First-principles data

[r2SCAN] KTlZn2As2 [P-3m1]: orientationally averaged effective hole mass (harmonic average) = 0.137 mₑ
[r2SCAN+rVV10] GaS [R-3m], -2% biaxial strain in the (10-10) plane: orientationally averaged effective hole mass (harmonic average) = 0.455 mₑ
[PBEsol] AgC2N3 [Cmcm], +2% uniaxial strain along [001] (remark: doubtful): orientationally averaged effective hole mass (harmonic average) = 1.189 mₑ
[r2SCAN+D3(BJ)-ATM] GaCdAgSe3 [No. 8] (remark: doubtful): orientationally averaged effective hole mass (harmonic average) = 0.802 mₑ